Calculated properties

triclinic In2CdSe3S in #1 by r2SCAN+rVV10 -> density-of-states mass of conduction electrons 0.16 m0, effective DOS Nc (T = 300 K) 1.6e+18 per cm³, CB1–CB2 separation 1.71 eV, mh 0.85 m0, hole DOS mass mdh 1.8 m0, effective density of states at the valence band edge at room temperature 6e+19 per cm³
rhombohedral AcCr3B4O12 in #155 by r2SCAN+U -> density-of-states mass of conduction electrons 4.8 m0, effective DOS Nc (T = 300 K) 2.6e+20 per cm³, spacing of the two lowest conduction bands in the spin channel of the CBM 0.11 eV, separation between the spin-up and spin-down conduction band minima 0.20 eV, mh 7.3 m0, hole DOS mass mdh 6.2 m0
elpasolite AmNaCs2Cl6 by r2SCAN+rVV10 -> density-of-states mass of conduction electrons 3.7 m0, effective DOS Nc (T = 300 K) 1.8e+20 per cm³, spacing of the two lowest conduction bands in the spin channel of the CBM 3.52 eV, separation between the spin-up and spin-down conduction band minima 2.57 eV, mh 13 m0, hole DOS mass mdh 12 m0
Na2Al2As3 in P21/c by DFT-r2SCAN -> density-of-states mass of conduction electrons 0.90 m0, effective DOS Nc (T = 300 K) 2.1e+19 per cm³, CB1–CB2 separation 0.00 eV, mh 1.9 m0, hole DOS mass mdh 2.9 m0, effective density of states at the valence band edge at room temperature 1.2e+20 per cm³
Li2Ba2BiP in P-6m2 by r2SCAN+rVV10 -> density-of-states mass of conduction electrons 1.2 m0, effective DOS Nc (T = 300 K) 3.3e+19 per cm³, CB1–CB2 separation 0.32 eV, mh 0.42 m0, hole DOS mass mdh 0.69 m0, effective density of states at the valence band edge at room temperature 1.4e+19 per cm³
tetragonal BiF5 in #87 by r2SCAN+rVV10 -> density-of-states mass of conduction electrons 0.93 m0, effective DOS Nc (T = 300 K) 2.2e+19 per cm³, mh 11 m0, hole DOS mass mdh 20 m0, effective density of states at the valence band edge at room temperature 2.2e+21 per cm³, valence-band separation Ev1 − Ev2 0.08 eV
monoclinic GaZnAgS3 in #8 by DFT-r2SCAN -> density-of-states mass of conduction electrons 0.20 m0, effective DOS Nc (T = 300 K) 2.2e+18 per cm³, CB1–CB2 separation 1.61 eV, mh 1.1 m0, hole DOS mass mdh 2.3 m0, effective density of states at the valence band edge at room temperature 8.8e+19 per cm³
orthorhombic ScPdCuO4 in #74 by DFT-r2SCAN -> density-of-states mass of conduction electrons 2.3 m0, effective DOS Nc (T = 300 K) 8.7e+19 per cm³, CB1–CB2 separation 0.00 eV, mh 6.9 m0, hole DOS mass mdh 9.3 m0, effective density of states at the valence band edge at room temperature 7.1e+20 per cm³
SrCaOTe in P4/nmm by DFT-r2SCAN -> density-of-states mass of conduction electrons 0.43 m0, effective DOS Nc (T = 300 K) 7.2e+18 per cm³, CB1–CB2 separation 0.61 eV, mh 0.76 m0, hole DOS mass mdh 2.3 m0, effective density of states at the valence band edge at room temperature 8.9e+19 per cm³
cubic CdNa6Br2Cl6 in #225 by r2SCAN+rVV10 -> density-of-states mass of conduction electrons 0.49 m0, effective DOS Nc (T = 300 K) 8.6e+18 per cm³, CB1–CB2 separation 1.67 eV, mh 4.1 m0, hole DOS mass mdh 12 m0, effective density of states at the valence band edge at room temperature 1.1e+21 per cm³
cubic Sn2Ca6O in #225 by DFT-r2SCAN -> density-of-states mass of conduction electrons 0.39 m0, effective DOS Nc (T = 300 K) 6.1e+18 per cm³, CB1–CB2 separation 0.00 eV, mh 1.6 m0, hole DOS mass mdh 6.0 m0, effective density of states at the valence band edge at room temperature 3.7e+20 per cm³
monoclinic MnBiGeO5 in #15 by r2SCAN+U -> density-of-states mass of conduction electrons 3.7 m0, effective DOS Nc (T = 300 K) 1.8e+20 per cm³, spacing of the two lowest conduction bands in the spin channel of the CBM 1.11 eV, mh 7.3 m0, hole DOS mass mdh 5.9 m0, effective density of states at the valence band edge at room temperature 3.6e+20 per cm³
tetragonal Sm4PmN5 in #79 by DFT-r2SCAN -> density-of-states mass of conduction electrons 0.23 m0, effective DOS Nc (T = 300 K) 2.8e+18 per cm³, CB1–CB2 separation 1.31 eV, mh 0.50 m0, hole DOS mass mdh 1.2 m0, effective density of states at the valence band edge at room temperature 3.4e+19 per cm³
monoclinic CoHoB5O10 in #14 by r2SCAN+U -> density-of-states mass of conduction electrons 27 m0, effective DOS Nc (T = 300 K) 3.5e+21 per cm³, spacing of the two lowest conduction bands in the spin channel of the CBM 0.00 eV, separation between the spin-up and spin-down conduction band minima 2.08 eV, mh 46 m0, hole DOS mass mdh 18 m0
orthorhombic MnF5 in #57 by r2SCAN+U+rVV10 -> density-of-states mass of conduction electrons 9.5 m0, effective DOS Nc (T = 300 K) 7.3e+20 per cm³, spacing of the two lowest conduction bands in the spin channel of the CBM 0.00 eV, separation between the spin-up and spin-down conduction band minima 2.05 eV, mh 4.4 m0, hole DOS mass mdh 2.9 m0
monoclinic AlSr2NaAs3 in #12 by r2SCAN+rVV10 -> density-of-states mass of conduction electrons 1.0 m0, effective DOS Nc (T = 300 K) 2.6e+19 per cm³, CB1–CB2 separation 1.23 eV, mh 0.52 m0, hole DOS mass mdh 0.96 m0, effective density of states at the valence band edge at room temperature 2.4e+19 per cm³